Q: What does r²SCAN give for Fe4Pd5Ag (space group P4/mmm)?
A: The average Bader charge of Fe is 0.61 e, the average Bader charge of Pd is -0.50 e and the average Bader charge of Ag is 0.08 e.

Q: What does r²SCAN give for Nb4SiC3 (space group P63/mmc)?
A: The average Bader charge of Nb is 1.59 e, the average Bader charge of Si is -0.88 e and the average Bader charge of C is -1.83 e.